Calculated properties

DFT-r2SCAN run on La2Ir2Pt2P3 in I-4m2 finished: volume = 18.3 Å3/atom